Computed values

LaMg2ZnP3 (P63/mmc), (10-10) surface, ending in Mg2P (out of Mg2ZnP3) over ZnP2 (out of Mg2ZnP3) and 2 La, from the bulk band edges by HSE06 → CBM depth below vacuum 3.72 eV
(100) half-Heusler ErPtSb surface, terminated by a half layer of Pt, with ErSb beneath, from the bulk band edges by r2SCAN (remark: 4f levels left out) → CBM depth below vacuum 3.58 eV
(100) ordered Hg0.2Zn0.8Te surface (#119), thickness t = 6.5 Å by PBEsol → CBM depth below vacuum 3.77 eV
BaPuO3 (Pnma), (001) surface, ending in 2 O over O, from the bulk band edges by HSE06 → CBM depth below vacuum 2.49 eV
cadmium germanium nitride (CdGeN2) (#122), (001) slab, terminated by a half layer of N, with CdGe beneath, from the bulk band edges by r2SCAN → CBM depth below vacuum 5.70 eV
alpha-AgF2 (Pbca), (100) surface, ending in half a plane of F over half a plane of Ag, F, half a plane of F and Ag, from the bulk band edges by r2SCAN → CBM depth below vacuum 6.57 eV
smithsonite (zinc carbonate), (10-17) slab, terminated by a half layer of ZnO2, with CO and ZnO2 beneath, from the bulk band edges by HSE06 → CBM depth below vacuum 2.44 eV
(001) Sr2PdO3 surface (#71), O-terminated, with Sr beneath, from the bulk band edges by r2SCAN → CBM depth below vacuum 2.35 eV
(100) BiSb3S6 surface (#11), Sb-terminated, with 2 S, Sb and S beneath, from the bulk band edges by HSE06 → CBM depth below vacuum 3.99 eV
(001) RbGaCr2O8 surface (#12), terminated by a half layer of Rb, with O beneath, from the bulk band edges by HSE06 → CBM depth below vacuum 2.56 eV
zinc manganite (ZnMn2O4) (#141), (101) slab, terminated by a half layer of Mn, with Zn beneath, from the bulk band edges by HSE06 → CBM depth below vacuum 2.04 eV
(110) β-calcium tetraborate surface, BO-terminated, with 2 O beneath, from the bulk band edges by HSE06 → CBM depth below vacuum -0.48 eV
(010) Na2PtSe2 surface (#36), Se-terminated, with Na beneath, from the bulk band edges by HSE06 → CBM depth below vacuum 2.97 eV
InTeI (P21/c), (20-1) surface, ending in I over Te and In, from the bulk band edges by r²SCAN+rVV10 → CBM depth below vacuum 4.38 eV
MgHg2Te3 (Cmc21), (110) surface, ending in Hg2Te2 over MgHgTe2, from the bulk band edges by HSE06 → CBM depth below vacuum 4.43 eV
Sr2ScSbO6 (P21/c), (10-1) surface, ending in O over O and O, from the bulk band edges by HSE06 → CBM depth below vacuum 1.74 eV
(101) CuInTeS surface (#24), Cu-terminated, with Te beneath, from the bulk band edges by HSE06 → CBM depth below vacuum 4.45 eV
Ba2V2O7 (P-1), (001) surface, ending in O over BaO3, from the bulk band edges by HSE06 → CBM depth below vacuum 2.06 eV
(110) half-Heusler TiRhSb surface, thickness t = 8.6 Å by HSE06 → CBM depth below vacuum 3.85 eV
(001) NaLaNiWO6 surface (#11), terminated by a half layer of Na2O2, with WO2 beneath, from the bulk band edges by r²SCAN+U → CBM depth below vacuum 1.89 eV
NbSe2Br2 (C2/m), sheet, 1 layer by r²SCAN+D3(BJ) → CBM depth below vacuum 4.12 eV
(10-11) rhombohedral yttrium oxyfluoride surface, F-terminated, with Y beneath, from the bulk band edges by HSE06 → CBM depth below vacuum 1.59 eV
(010) YAsP4 surface (#11), terminated by a half layer of YAs, with P beneath, from the bulk band edges by r2SCAN → CBM depth below vacuum 4.62 eV
silver monofluoride (AgF) (#194), (0001) slab, terminated by a half layer of F, with Ag beneath, from the bulk band edges by HSE06 → CBM depth below vacuum 6.68 eV
MgPbSnS3 (P3m1), (11-20) surface, 7.9 Å film by HSE06 → CBM depth below vacuum 3.08 eV
Ba2SrO3 (P-3m1), (10-12) surface, ending in Ba2SrO3 over Ba2SrO3, from the bulk band edges by HSE06 → CBM depth below vacuum 0.46 eV
(001) Ca2LaSbO6 surface (#14), O-terminated, with Ca beneath, from the bulk band edges by r2SCAN → CBM depth below vacuum 0.62 eV
Sr3(BO3)As (P63/mmc), (10-11) surface, ending in half a plane of As over Sr, from the bulk band edges by r2SCAN → CBM depth below vacuum 0.74 eV
(100) Rb2PBr5 surface (#107), thickness t = 11.6 Å by mBEEF → CBM depth below vacuum 3.49 eV
copper germanate (CuGeO3) (#14), (10-2) slab, O-terminated, with CuGeO beneath, from the bulk band edges by HSE06 → CBM depth below vacuum 4.56 eV
(103) Ba3Fe2O6 surface (#139), Ba-terminated, with O beneath, from the bulk band edges by r²SCAN+U → CBM depth below vacuum 1.26 eV
(10-10) SrNi2F6 surface (#162), terminated by a half layer of SrF2, with Ni beneath, from the bulk band edges by r²SCAN+U → CBM depth below vacuum 1.85 eV